Ga2SrO4 (P2_1/c, no. 14)
functional: DFT-r2SCAN
formation energy: -2.46 eV per atom

Sn3PdBa (I4mm, no. 107)
functional: DFT-r2SCAN
formation energy: -0.67 eV per atom

YTl3Se3 (P2_1/m, no. 11)
functional: r²SCAN+rVV10
formation energy: -1.09 eV per atom

CsAgSe (P63/mmc)
functional: r²SCAN+D3(BJ)
remark: doubtful: it includes the strain energy of another functional's geometry
formation energy: -0.81 eV per atom

SnGe8Si3 (Pmm2, no. 25)
functional: DFT-PBEsol
formation energy: 0.03 eV per atom

Cs2Pd3Te4 (Fmmm)
functional: DFT-HSE06
formation energy: -0.85 eV per atom

Hg3SnSeTe3 (R3m)
functional: DFT-r2SCAN
formation energy: -0.15 eV per atom

Fe2MnTi3 (P4/mmm, no. 123)
functional: optB88-vdW
remark: doubtful: it includes the strain energy of another functional's geometry
formation energy: -0.41 eV per atom

NbZrLi4Te2O12 (P1, no. 1)
functional: DFT-r2SCAN
formation energy: -2.16 eV per atom

KHF2 (P63/mmc)
functional: SevenNet-0 (machine-learned potential)
formation energy: -2.29 eV per atom
experimental value: KHF2 (I4/mcm): formation enthalpy -219.98 kcal/mol, or -2.3848 eV/atom (298 K)

BaNiS3 (P63/mmc)
functional: DFT-r2SCAN
formation energy: -1.14 eV per atom

RuScGe (P-62m, no. 189)
functional: r²SCAN+rVV10
formation energy: -0.87 eV per atom

CeU3Np2S6 (C2/m)
functional: DFT-r2SCAN
formation energy: -1.96 eV per atom

ordered Mg0.5Zn0.5Ag (P4/mmm, no. 123)
functional: DFT-r2SCAN
formation energy: -0.12 eV per atom

V8Sr16O31 (P1, no. 1)
functional: r²SCAN+U
formation energy: -2.98 eV per atom

CaP2S4 (I4/m, no. 87)
functional: RPA@r²SCAN
formation energy: -0.31 eV per atom

ZnSnGePAs (P1)
functional: DFT-r2SCAN
formation energy: -0.07 eV per atom

wolframite InTaO4 (P2/c)
functional: HSEsol
formation energy: -2.52 eV per atom

Tc2YO8 (P-3m1, no. 164)
functional: r²SCAN+rVV10
formation energy: -2.04 eV per atom

ScInB2As4 (I-42m, no. 121)
functional: DFT-PBEsol
formation energy: -0.04 eV per atom

Mo6Na2Se3S3 (P2_1/m, no. 11)
functional: r²SCAN+rVV10
formation energy: -0.79 eV per atom

SmLiSe2 (R-3m, no. 166)
functional: PET-OMat-S (machine-learned potential)
formation energy: -1.68 eV per atom

Pd4SrGe12 (Im-3, no. 204)
functional: DFT-r2SCAN
formation energy: -0.20 eV per atom

Os7Sc4Ge6 (Im-3m, no. 229)
functional: DFT-PBEsol
formation energy: -0.47 eV per atom